With DFT-r2SCAN, we obtain for Hf₆Pt₇Al₁₆ (Fm3̄m, #225) a field gradient's asymmetry (Hf) of 0.00.
Calculations on Ti₄CrC₄ (I4/m, #87) with PET-OMat-S (machine-learned potential) yield a shear modulus (Hill average) of 124.2 GPa, a Young's modulus (Hill average) of 309.4 GPa, an elastic constant C11 of 381.6 GPa, an elastic constant C12 of 118.8 GPa, an elastic constant C13 of 95.43 GPa and an elastic constant C33 of 441.6 GPa.